Simulation summary

| Compound | Symmetry | System | Functional | Remark | Net magnetic moment [μB per atom] |
|---|---|---|---|---|---|
| (010)-oriented Fe4Ni5 surface | Immm | slab thickness = 8.8 Å | DFT (r2SCAN) | doubtful: a label or description may not fit the structure that was computed | 1.7 |
| MgNi9Sb2 | P4/mmm | - | DFT (r2SCAN) | - | 0.1 |
| HfFeRhAl | - | (110) film, about 9 Å thick | DFT-PBEsol | - | 0.2 |
| TaNiCo4 | F-43m | same cell size and shape as TaIrCo4 | BLYP | - | 0.7 |
| Hf2CrPt | P4/mmm | - | DFT (r2SCAN) | - | 0.2 |
| CaFe2Si2 | I4/mmm | uniaxial [100] strain of -2% | DFT (r2SCAN) | - | 0.8 |
| RbMnPuS3 | Cmcm | - | r2SCAN+rVV10 | - | 0.0 |
| BaFe(SO4)2 | P-1 | - | r2SCAN+U | - | 0.0 |
| La2BiTh2SbO2NH | Pmm2 | - | DFT (r2SCAN) | - | 0.0 |
| Ce3ZnAlS7 | P6_3 | - | DFT (r2SCAN) | - | 0.2 |
| LiNb2O5 | P1 | - | DFT (r2SCAN) | - | 0.0 |
| (010)-oriented Pu2Pt surface | Pnma | slab thickness = 8.2 Å | DFT (r2SCAN) | - | 3.9 |
| Co5IrNi3 | P31m | - | hybrid DFT (HSE06) | doubtful: the cell isn't fully relaxed | 1.5 |
| ZnAl2GeN4 | I-4 | - | DFT (r2SCAN) | - | 0.0 |
| TaV2Se4S2 | P3m1 | - | r2SCAN+rVV10 | - | 0.1 |
| Rh2RuTe6 | Pbca | - | r2SCAN+rVV10 | - | 0.0 |